Calculated properties

Compound, Space group, Functional, Width of the hyperbolic region [eV], Mean interband ε″ (800–2500 nm)
Hf2PdGa, P4/mmm, r²SCAN, 0.00, 36
AgBaMg2Zn, "I4mm, tetragonal", r²SCAN, 0.00, 37
CaPdZn3, "Cmcm, orthorhombic", r²SCAN, 0.00, 49
Au5Ga3Sr2, "P-4m2, tetragonal", r²SCAN, 0.30, 38
Mg2Pt4ZnSi3, P-4m2, r²SCAN, 0.00, 46
Mg6ScY2, "P6/mmm, hexagonal", r²SCAN, 0.00, 37
CaGa4Rh, "Cmcm, orthorhombic", r²SCAN, 0.00, 54
YMg2Ni2, I4/mmm, r²SCAN, 0.00, 33
Bi3InLa, "P21/m, monoclinic", r2SCAN+rVV10, 0.00, 46
Ta4BC2, Cmcm, r²SCAN, 0.00, 38
TaWMo2, Imm2, r²SCAN, 0.00, 34
Au3Ca2Ga4Mg, "P-4m2, tetragonal", r²SCAN, 0.00, 28
Pt2Y3, "R-3, rhombohedral", r²SCAN, 0.00, 42
CuLaZn, "P-62m, hexagonal", r²SCAN, 0.00, 48
AgBa2Sn6, "P-3m1, trigonal", r²SCAN, 0.00, 36
MgSc2, "I4/mmm, tetragonal", r²SCAN, 0.00, 32
La4Ga2Sn5, P2/m, r²SCAN, 0.00, 33
Ag4Si2Sr3, "C2/m, monoclinic", r²SCAN, 0.25, 27
Co2ZnAl, P4/mmm, r²SCAN, 0.00, 20
AsCuGeZr, "P4/nmm, tetragonal", r²SCAN, 0.00, 38
Au4InGaBi2, P2/m, r²SCAN, 0.00, 50
IrSn5Sr, "P4/mmm, tetragonal", r²SCAN, 0.00, 46
MgPt3Sr2Zn4, "P-4m2, tetragonal", r²SCAN, 0.00, 43
Cu2TaZn, "P4/mmm, tetragonal", r²SCAN, 0.00, 27
YPd5Ge, P4/mmm, r²SCAN, 0.00, 17
ordered Sr0.5Ca0.5Pd2Sn, "P-6m2, hexagonal", r²SCAN, 0.00, 8.7
Sr2Ir2Zn3, C2/m, r²SCAN, 0.00, 38
Li5Au6Sn, Immm, r²SCAN, 0.00, 56
Cu2YZn, "Pnma, orthorhombic", r²SCAN, 0.00, 37
CuRhZn6, "Pmm2, orthorhombic", r²SCAN, 0.00, 41
CaAg3Zn, I4mm, r²SCAN, 0.00, 35
Al3CuLa4, "P4/mmm, tetragonal", r²SCAN, 0.00, 34